First-principles data

| Compound | Method | Result |
|---|---|---|
| Ibam SiS2(100) on P-3m1 SrMg2N2(0001) | r2SCAN+rVV10 with HSE06 band edges | valence band step from SrMg2N2 to SiS2 -2.85 eV; conduction band step from SrMg2N2 to SiS2 -1.92 eV |
| CaSO4(100) on a BiPO4(0001) substrate, lattice match 3 | r2SCAN+rVV10 with HSE06 band edges | valence band step from BiPO4 to CaSO4 -0.189 eV; conduction band step from BiPO4 to CaSO4 2.94 eV |